Calculated properties

F-43m YNiBi(110) on P21/c SrNb2O6(010) / r²SCAN+rVV10 / work of separation 1.07 J m-2 / shortest nearest-neighbor distance across the interface 1.94 Å / dipole-induced potential shift at the interface 0.259 eV